DFT results

compound, space group, system, method, remark, result, lab value
intermetallic ZrTi₂In, P4/mmm, -, r²SCAN, -, worst-axis ρ_0λ 31.6 ×10⁻¹⁶ Ω m², -
intermetallic YAgGa₂Al₂, P-3m1, -, r²SCAN, -, Y 4d PDOS at E_F (states/eV/Y atom) 0.18; Ag 4d PDOS at E_F (states/eV/Ag atom) 0.030; Ga 4s PDOS at E_F (states/eV/Ga atom) 0.067; Ga 4p PDOS at E_F (states/eV/Ga atom) 0.12; Al 3p PDOS at E_F (states/eV/Al atom) 0.078, -
scandium rhodium telluride ScRhTe, F-43m, -, r²SCAN, -, upper limit of the phonon spectrum 260 1/cm; highest Γ-point LO phonon wavenumber 249 1/cm; average phonon frequency 165 1/cm; Θ_D from the first moment of the phonon DOS 317 K; largest phonon DOS gap 33 1/cm; phonon zero-point energy E_ZP 30.8 meV per atom, -
platinum titanium oxide PtTiO₄, I4₁md, T = 600 K, r²SCAN, -, lattice thermal conductivity along the a axis 6.4 W/mK; phonon thermal conductivity along b 6.4 W/mK; lattice thermal conductivity along the c axis 7.0 W/mK, -
YCO, C2/m, -, HSE06, -, calculated smallest direct gap 4.317 eV, -
hafnium aluminum nitride Hf₃AlN₂, Immm, -, SOGGA, -, "near-Fermi-level density of states (DOS, window half-width ≈ 0.2 eV) 0.294 states/eV per atom", -
BiNi₂SbO₆, R3, -, r²SCAN+U, -, effective DOS N_v (T = 300 K) 5.1e+20 cm^-3; valence-band separation E_v1 − E_v2 within the VBM spin channel 0.51 eV; magnitude of the VBM offset between spin channels 0.10 eV, -
intermetallic CaAg₂Sn, Pmmn, -, r²SCAN, -, Ag–Ag nearest-neighbor distance 2.88 angstrom; minimum silver–tin bond distance d_min 2.90 angstrom; minimum calcium–silver bond distance d_min 3.17 angstrom, -
Ge₂O₃, R-3, "sheet, layer count 2", rev-vdW-DF2, -, cleaving energy 0.2 J/m², -
MgIn₂SeS₃, P1, +2.4% axial strain in the [100] direction, HSE06, -, calculated electronic band gap 2.7 eV, -
NH₄I, Imm2, -, r²SCAN+D3(BJ)-ATM, -, softest optical mode frequency at q = 0 (negative if unstable) -116.8 1/cm; mean high-frequency relative permittivity 2.836; zero-frequency electronic refractive index (directional average) 1.684, "NH4I (phase not stated): refractive index 1.7031 (at 589 nm, cubic)"
stannite-type Cu₂HgSnSe₄, -, -, r²SCAN, -, Re ε_r at 633 nm wavelength 6.8; imaginary part of the dielectric constant at a wavelength of 633 nm 5.9, -
Fm-3m ScS(100) on F-43m AlSb(110), -, -, r²SCAN+rVV10, this method failed a lab check: work of separation, ideal work of separation 0.680 J/m², -
"P41212 TeO2(100) on Pna21 BeSiN2(010), fit 2", -, -, r²SCAN+rVV10 with HSE06 band edges, -, VBO (film − the substrate) 0.272 eV; CBO (film − the substrate) -2.10 eV, -
wurtzite CdS, P6₃mc, -, r²SCAN+rVV10, -, mass-specific heat capacity at 300 K 0.321 J/(g K), -
intermetallic Zr₄AgIn₃, I4/mmm, -, r²SCAN, -, stiffness coefficient c11 142 GPa; stiffness coefficient c12 75.7 GPa; stiffness coefficient c13 88.8 GPa; stiffness coefficient c33 138 GPa; stiffness coefficient c44 77.6 GPa; stiffness coefficient c66 19.1 GPa, -
Hg₃Zn₅S₅Se₃, P3m1, -, PET-OMAD-S (machine-learned potential), -, K_0 62 GPa, -
Pnma CuSbS2(001) on Pm-3m BaSnO3(100), -, -, r²SCAN+rVV10 with HSE06 band edges, -, VBO (film − the substrate) 2.13 eV; CBO (film − the substrate) 1.19 eV, -
magnesium oxide MgO, -, "interstitial aluminum atom (Alᵢ), at the allowed chemical potentials that minimize its formation energy", r²SCAN with HSE06 band edges, further charges may be stable, "defect formation energy ΔH_D,q (q = +3, E_F = E_V) -3.91 eV; defect formation energy ΔH_D,q (q = +2, E_F = E_V) 0.53 eV; defect formation energy ΔH_D,q (q = +1, E_F = E_V) 5.35 eV; defect formation energy ΔH_D,q (q = 0, E_F = E_V) 11.84 eV", -
ordered Hf₀.₅Zr₀.₅O₂, Pc, "gallium–yttrium complex (Ga_Hf–Y_Zr), ordered alloy phase", PBE0, the host may rearrange around Ga_Hf–Y_Zr(+2); the host may rearrange around Ga_Hf(+1); the host may rearrange around Y_Zr(+1), "association energy (Ga_Hf[+] + Y_Zr[+] -> (Ga_Hf-Y_Zr)[2+], positive means attraction) 1.19 eV", -
(100) intermetallic TaWMo surface, I4mm, 12.7 Å thick film, r²SCAN, -, "near-Fermi-level density of states (DOS, window half-width ≈ 0.2 eV) 0.750 states/eV per atom", -
(100) anti-Th3P4-type Pr₄Bi₃ surface, -, 2 Pr termination above 2 Bi, r²SCAN+rVV10, -, WF 2.9 eV, -
V2RhPt8, C2/m, -, r²SCAN, -, calculated electronic band gap 0.0 eV, -
SrV2O5, Pmmn, -, r²SCAN+U and HSE06, -, static dielectric constant 9, -
yttrium iron nickel phosphide YFeNiP₂, I-4m2, -, r²SCAN, -, magnetic polarization J 0.30 T; degree of spin polarisation at the Fermi energy -6 %, -
Sr2Pd2Ge, C2/c, -, r²SCAN, -, worst-axis ρ_0λ 34.9 ×10⁻¹⁶ Ω m², -
intermetallic Mn₂Al₃, P-1, -, r²SCAN, -, ⟨V_Bader⟩(Mn) 16.2 Å3; ⟨V_Bader⟩(Al) 12.7 Å3, -
BaZrS3, C2/m, -, r²SCAN+rVV10, -, stiffness coefficient c46 0.5 GPa, -
tin vanadium oxide SnV₄O₁₂, C2, electrons, HSE06+SOC, "The electrons are so heavy that they may hop rather than move in bands, which the calculation assumes", Seebeck coefficient α for a doping density of 1e+18/cm³ at 900 K -812 uV/K; Seebeck coefficient α for a doping density of 1e+19/cm³ at 900 K -613 uV/K; Seebeck coefficient α for a doping density of 1e+20/cm³ at 900 K -415 uV/K; Seebeck coefficient α for a doping density of 1e+21/cm³ at 900 K -216 uV/K, -
Mn₃SiO₄F₂, Pnma, -, r²SCAN+U, -, stiffness coefficient c11 169 GPa; stiffness coefficient c12 84.1 GPa; stiffness coefficient c13 82.1 GPa; stiffness coefficient c22 178 GPa; stiffness coefficient c23 90.2 GPa; stiffness coefficient c33 193 GPa, -
Cu₃VTe₃S, R3m, -, r²SCAN, -, K_0 38 GPa, -
antiperovskite Mn3GaC, Pm-3m, -, PBEsol, -, largest site-resolved magnetic moment 1.14 μ_B; magnetic polarization J 0.84 T; absolute value of the spin polarization at E_F 38 %; energy by which FM order is favored over the best competing order 14 meV per magnetic atom, "ordered moment 1.8 μB (cubic, for Mn, 4.2 K), saturation moment per atom 0.852 μB (cubic perovskite, ferromagnetic cubic phase)"